Computed values

Ti4AlAg3 (I4/mmm) | DFT-HSE06 | unit cell volume 267.5 Å³ | number of atoms in the cell 16 | volume per atom 16.72 Å³
SnGeSi (C2/m) | GFN1-xTB (tight binding) | unit cell volume 308.0 Å³ | number of atoms in the cell 12 | volume per atom 25.66 Å³
HfZr3O6 (Cmm2) | DFT-r2SCAN | unit cell volume 223.8 Å³ | number of formula units Z 2
ZrTe2Br5 (C2/m) | r2SCAN+rVV10 | unit cell volume (Z = 4) 1092 Å³
BaCu2As2 (I4/mmm) | DFT-PBEsol | unit cell volume 197.5 Å³ | number of atoms in the cell 10
MgZnCdHgSe4 (I-4) | Hartree-Fock | unit cell volume 460.3 Å³ | number of formula units Z 2
PtAg3Cu4 (R3m) | EAM (force field) | unit cell volume (hexagonal axes) 343.3 Å³ | number of formula units Z 3
LaAu4Zn2 (I4/mmm) | DFT-r2SCAN | unit cell volume 266.3 Å³ | number of atoms in the cell 14
magnesium tin nitride (Pna21) | r2SCANh | unit cell volume 221.0 Å³ | number of formula units Z 4
GaAlS3 (R-3) | DFT-PBE | unit cell volume (hexagonal axes, 30 atoms) 543.7 Å³ | volume per atom 18.12 Å³
La2Zn3Ga5 (Ibam) | DFT-r2SCAN | unit cell volume (40 atoms) 784.8 Å³ | volume per atom 19.62 Å³
lithium nitrate (R-3c) | r2SCAN+D3 | unit cell volume (hexagonal axes, 30 atoms) 277.8 Å³
La2Ru3RhSi2P2 (C2) | DFT-PBEsol | unit cell volume (Z = 2) 338.0 Å³
Zn3CdS2Se2 (Cm) | DFT-PBEsol | unit cell volume (16 atoms) 353.6 Å³ | volume per atom 22.10 Å³
Ba2AlSbO6 (Fm-3m) | DFT-HSE06 | unit cell volume (40 atoms) 502.3 Å³
CuAl7W12O48 (P1) | PBE0 | unit cell volume (Z = 1) 1060 Å³
VCoSi (Pnma) | DFT-PBE | unit cell volume (12 atoms) 144.4 Å³
AgVO3 (C2) | DFT-PBE | unit cell volume 799.8 Å³ | number of atoms in the cell 30
cubic Laves phase LaPt2 | PET-MAD-S 1.6 (machine-learned potential) | unit cell volume 480.7 Å³ | number of formula units Z 8 | volume per atom 20.03 Å³
PbSi7 (Pm) | DFT-PBE | unit cell volume (16 atoms) 359.6 Å³ | volume per atom 22.47 Å³
ScAuGe (F-43m) | DFT-r2SCAN | unit cell volume (12 atoms) 242.3 Å³ | volume per atom 20.19 Å³
Ta3W5 (Pmm2) | AM05 | unit cell volume 132.4 Å³ | number of formula units Z 1
K2Al2Sb3 (P21/c) | r2SCAN+rVV10 | unit cell volume (56 atoms) 1766 Å³
Y4Ni2Ag (Cc) | DFT-r2SCAN | unit cell volume 651.8 Å³ | number of atoms in the cell 28